Simulation summary

compound & symmetry & functional & result \\
\hline
LaNiO3 & Imma & PET-OMat-S (machine-learned potential) & cell volume V 234.6 Å³; number of atoms in the cell 20 \\
strontium zincate (SrZnO$_2$) & P3$_1$21, #152 & GGA-PBEsol & cell volume 179.7 Å³; number of formula units Z 3; volume per atom 14.97 Å³ \\